## TaLuPb2O6 [I4/m, No. 87]
HSE06 results
magnetic moment: 0.00 μB per formula unit

## Ba2C [Fm-3m]
r2SCAN results
magnetic moment: 0.00 μB per formula unit

## AlP3O9 [R32, No. 155]
r2SCAN+rVV10 results
total spin moment: 0.00 μB/formula unit

## SnSrN2 [R-3m, No. 166]
r2SCAN+rVV10 results
net moment per formula unit: 0.00 μB